Computed values

Within PET-MAD-S 1.6 (machine-learned potential), Cu3ZnAl2 (Imma) is found to have a cell volume of 305.4 Å³, a number of formula units Z of 4 and a volume per atom of 12.72 Å³.

Within PBEsol, cubic K4Ta3NbO12 (Im-3m, no. 229) is found to have a cell volume V of 506.5 Å³ and a number of atoms in the cell of 40.

trigonal ordered Sn0.2Si0.8C (P3m1, no. 156) was studied in PBE, where its conventional cell volume (10 atoms) equals 116.3 Å³ and its volume per atom equals 11.63 Å³.

Within r2SCAN, tetragonal NiIn4 (I4/mmm, no. 139) is found to have a unit-cell volume (10 atoms) of 215.6 Å³ and a volume per atom of 21.56 Å³.

orthorhombic ordered Sn0.2Ge0.1Si0.7 (Imm2, no. 44) was studied in rev-vdW-DF2, where its unit cell volume equals 469.9 Å³, its number of atoms in the cell equals 20 and its volume per atom equals 23.49 Å³.

Within vdW-DF-cx, rhombohedral HfSH2 (R3m, no. 160) is found to have a unit cell volume (hexagonal axes) of 129.2 Å³ and a number of atoms in the cell of 12.

tetragonal In2GeTe (I-42d, no. 122) was studied in r2SCAN, where its unit cell volume (16 atoms) equals 523.8 Å³.

Within LDA, RuRhGa2 (Fm-3m) is found to have a volume of the unit cell (Z = 4) of 208.2 Å³.